DFT results

With DFT-r2SCAN, we obtain for tetragonal Ca₂Pt₇GaP₃ in I4̄m2 a 5d orbital population per Pt atom (occupied states) of 8.9, a centroid of the occupied Pt 5d PDOS (E_F = 0) of -3.94 eV, a 4s orbital population per Ga atom (occupied states) of 1.3, a centroid of the occupied Ga 4s PDOS (E_F = 0) of -7.26 eV, a 4p orbital population per Ga atom (occupied states) of 2.2 and a centroid of the occupied Ga 4p PDOS (E_F = 0) of -4.99 eV. Calculations on CaSnS2 in P4/mmm with optB88-vdW (remark: without LO-TO splitting) yield a highest optical phonon frequency at Γ of 214 cm-1. In the lab, Cs2Li2B2P4O15 (triclinic) shows a density of 3.223 g/cm³ (single crystal, X-ray density). With DFT-r2SCAN, we obtain for triclinic Cs₂Li₂B₂P₄O₁₅ in P1̄ an energy above the convex hull of 0.0 meV per atom, an atomization energy per atom of 5.45 eV per atom and a ρ of 3.21 g/cc. With r²SCAN+U, we obtain for rhombohedral Cs₂Cu₃SnF₁₂ in R3̄m a Cu quadrupolar coupling magnitude of 117 MHz, a highest nuclear quadrupole resonance frequency of copper of 58.7 MHz, a principal EFG component V_zz at the Sn site of 2.27 ×10²¹ V/m² and an EFG asymmetry parameter η at the Sn site of 0.02. With DFT-r2SCAN, we obtain for amorphous ZrO₂-doped Al₂O₃ (14.8 mol% ZrO₂) (remark: a learned potential made the glass) a dielectric constant κ (static) of 10.098. Calculations on the In₀.₅Al₀.₅P/Al₀.₅₆₂₅Ga₀.₄₃₇₅As₀.₅P₀.₅ heterojunction, strained to GaAs (001) with HSE06 + spin-orbit coupling yield a conduction band step from In₀.₅Al₀.₅P to Al₀.₅₆₂₅Ga₀.₄₃₇₅As₀.₅P₀.₅ of -0.025 eV, a valence band step from Al₀.₅₆₂₅Ga₀.₄₃₇₅As₀.₅P₀.₅ to In₀.₅Al₀.₅P of -0.294 eV, a computed E_g(In₀.₅Al₀.₅P) of 2.199 eV and a computed E_g(Al₀.₅₆₂₅Ga₀.₄₃₇₅As₀.₅P₀.₅) of 1.881 eV. With DFT-r2SCAN, we obtain for cubic SrPtP in P2₁3 a plasma energy ħω_p of 1.38 eV, a v_F,rms of 2.67 ×10⁵ m/s and a resistivity–mean free path product (ρλ) of 77.6 ×10⁻¹⁶ Ω m². Calculations on tetragonal Zr₄MoZn₃ in P4/mmm with DFT-r2SCAN yield a heat of formation of -0.3 eV per atom. With DFT-r2SCAN, we obtain for orthorhombic CsNbO(SO₄)₂ in Pnma an electron effective mass for density of states calculations of 8.7 m0, a N_c at 300 K of 6.4e+20 cm⁻³, an energy difference between the first and second conduction bands of 0.00 eV, a m_h of 25 m0, a hole density-of-states effective mass of 16 m0 and an effective density of states for holes at T = 300 K of 1.6e+21 cm⁻³. Calculations on monoclinic BClBrI in P2₁/m (-1% (010) biaxial strain) with GW (G₀W₀@HSE06) yield a computed E_gap of 6.5 eV. With DFT-r2SCAN, we obtain for orthorhombic Gd₃GaO₆ in Cmc2₁ a minimum optical vibrational frequency of 71 cm-1. With DFT-HSE06, we obtain for La2Te2S in Pnma a computed E_gap of 0.7 eV. With DFT-r2SCAN, we obtain for monoclinic Ca₈MgZn₂ in C2/m a ρ of 2.07 g/cc. Calculations on NaMn7O12 in Im-3 with r²SCAN+U yield a principal EFG component V_zz at the Na site of 0.00 ×10²¹ V/m², a principal EFG component V_zz at the O site of -9.06 ×10²¹ V/m², an EFG asymmetry parameter η at the O site of 0.62, an O quadrupolar coupling magnitude of 5.61 MHz and a highest nuclear quadrupole resonance frequency of oxygen of 1.58 MHz. Calculations on calcite-type ScBO3 in R-3c with G₀W₀@r²SCAN yield a computed smallest direct gap from G0W0 with spin-orbit coupling of 7.60 eV and a computed direct QP gap minus fundamental QP gap (G_0W_0, SOC included) of 0.00 eV. With DFT-PBEsol, we obtain for triclinic ScZn₂SbSO₅ in P1 a heat of formation of -1.7 eV per atom. Calculations on Ba3Sr3As4P2 in P-62m with r²SCAN+rVV10 yield a principal EFG component V_zz at the Ba site of -3.44 ×10²¹ V/m², an EFG asymmetry parameter η at the Ba site of 0.62, a Ba quadrupolar coupling magnitude of 19.7 MHz, a highest nuclear quadrupole resonance frequency of barium of 10.4 MHz, a principal EFG component V_zz at the Sr site of -2.02 ×10²¹ V/m² and an EFG asymmetry parameter η at the Sr site of 0.42. With DFT-r2SCAN, we obtain for Sn-119 Mossbauer data on cubic Co₂₁Sn₂B₆ in Fm3̄m a chemical isomer shift of tin relative to SnO₂ or CaSnO₃ of 1.22 mm/s and a Sn Mössbauer ΔE_Q of 0.00 mm/s. Calculations on orthorhombic Sr₂Zn in Pnma with DFT-r2SCAN yield an electron spin polarisation at ε_F of 16 %. With a dielectric-dependent hybrid + spin-orbit coupling, we obtain for the BiAl₀.₂₅Sc₀.₇₅O₃/AgNbO₃ heterojunction, strained to SrTiO₃ (001) a valence band step from AgNbO₃ to BiAl₀.₂₅Sc₀.₇₅O₃ of 0.002 eV, a computed E_g(BiAl₀.₂₅Sc₀.₇₅O₃) of 3.411 eV and a computed E_g(AgNbO₃) of 2.178 eV. With DFT-r2SCAN, we obtain for Tl4PbU3O12 in Im-3m a 6s orbital population per Tl atom (occupied states) of 1.8, a centroid of the occupied Tl 6s PDOS (E_VBM = 0) of -3.09 eV, a 6p orbital population per Tl atom (occupied states) of 0.5, a centroid of the occupied Tl 6p PDOS (E_VBM = 0) of -3.01 eV, a 6s orbital population per Pb atom (occupied states) of 1.8 and a centroid of the occupied Pb 6s PDOS (E_VBM = 0) of -5.23 eV. With HSE06 + spin-orbit coupling, we obtain for Si0.625Ge0.375/Ge on Si0.25Ge0.75(001) a conduction band step from Si₀.₆₂₅Ge₀.₃₇₅ to Ge of 0.415 eV, a valence band step from Ge to Si₀.₆₂₅Ge₀.₃₇₅ of -0.477 eV, a computed E_g(Si₀.₆₂₅Ge₀.₃₇₅) of 0.765 eV and a computed E_g(Ge) of 0.704 eV. Experiment gives Mo2N (phase not stated) a formation enthalpy of -19.5 kcal/mol (298.15 K, combustion calorimetry). With DFT (LDA), we obtain for hexagonal Mo₂N in P6₃/mmc a heat of formation of -0.6 eV per atom. Calculations on Tm on Sr's site in SrMgSi in Pnma (in the growth that favours it most) with r²SCAN with HSE06 band edges yield a formation energy ΔE_f with the Fermi level at the center of the bandgap of 0.68 eV. Calculations on titanium on the indium site in cubic InP in F4̄3m (under the most favorable growth conditions for the defect) with r²SCAN+rVV10 with HSE06 band edges yield a defect formation energy of the +1 charge state for E_F at the valence band edge of 1.01 eV, a defect formation energy of the 0 charge state for E_F at the valence band edge of 1.89 eV and a defect formation energy of the -1 charge state for E_F at the valence band edge of 3.38 eV. Experiment gives BaZnSnS4 (Fdd2) a band gap of 3.25 eV (orthorhombic). Calculations on orthorhombic BaZnSnS₄ in Fdd2 with DFT-HSE06 yield a computed E_gap of 3.4 eV. Calculations on fluorine on the oxygen site in delta-BiB₃O₆ (Wyckoff site 4a, x = 0.21, y = 0.31, z = 0.54) with DFT-HSE06 (remark: further charges may be stable) yield a charge-state transition level (+1/0) referenced to the VBM of 4.59 eV and a charge-state transition level (+1/0) under the CBM of 0.78 eV. With r²SCAN+U, we obtain for orthorhombic Co₃O₅F in Pmn2₁ a plasma energy ħω_p of 1.11 eV, a v_F,rms of 1.46 ×10⁵ m/s, a resistivity–mean free path product (ρλ) of 61.1 ×10⁻¹⁶ Ω m², a lowest Drude plasma frequency of 0.65 eV, an ω_p,max of 1.53 eV and a resistivity–mean free path product along the best axis of 32.2 ×10⁻¹⁶ Ω m². Calculations on rhombohedral Pd₃InSb₈ in R3̄ with r²SCAN+rVV10 yield a plasma energy ħω_p of 3.84 eV, a v_F,rms of 5.45 ×10⁵ m/s, a resistivity–mean free path product (ρλ) of 19.2 ×10⁻¹⁶ Ω m², a lowest Drude plasma frequency of 3.78 eV, an ω_p,max of 3.86 eV and a resistivity–mean free path product along the best axis of 19.1 ×10⁻¹⁶ Ω m². Calculations on Cs2LiIn3F12 in R-3m with DFT-r2SCAN yield an energy above the convex hull of 27 meV per atom, an atomization energy per atom of 4.07 eV per atom and a ρ of 4.40 g/cc. When In2Te5 (phase not stated) is measured, the formation enthalpy is -175.3 kJ/mol, or -0.2596 eV/atom (298.15 K). With DFT-r2SCAN, we obtain for In2Te5 in I4/m a heat of formation of -0.3 eV per atom. With r²SCAN+rVV10, we obtain for cubic La₄P₃ in I4̄3d (remark: metallic, and in good metals electrons carry most of the heat) a ratio of bulk to shear moduli (K/G) of 1.96, a speed of sound (longitudinal) of 4.54 km/s, a sound velocity v_T (shear mode) of 2.50 km/s, a Debye-averaged speed of sound of 2.79 km/s, a characteristic Debye temperature Θ of 281 K and a minimum lattice contribution to the thermal conductivity of 0.61 W/(m·K).